- Li2Ca (P63/mmc): r²SCAN conventional cell volume (6 atoms) 174.1 Å³, volume per atom 29.01 Å³
- MgPd2Al (P4/mmm): TM volume of the unit cell 59.43 Å³, number of atoms in the cell 4
- beta-PtI2: GGA-PBEsol cell volume 381.6 Å³, number of formula units Z 4, volume per atom 31.80 Å³
- Ga4AlP5 (I-4m2): LDA volume of the conventional unit cell 395.5 Å³, number of atoms in the cell 20
- NbRu6Al5 (Immm): r²SCAN volume of the conventional unit cell 328.8 Å³, number of atoms in the cell 24
- Cu5Al (P2/m): LDA unit cell volume 69.28 Å³, number of formula units Z 1
- 10H-ZnS: Stillinger-Weber (force field) unit cell volume (20 atoms) 395.0 Å³
- Nb4WMo (P-3m1): r²SCAN cell volume V 102.6 Å³, number of formula units Z 1, volume per atom 17.10 Å³